{"compound": "CoRuP₂", "space_group": "P2₁/m, monoclinic", "method": "r2SCAN", "density of states N(E) averaged over approximately E_F ± 0.4 eV [states/eV per atom]": 0.397}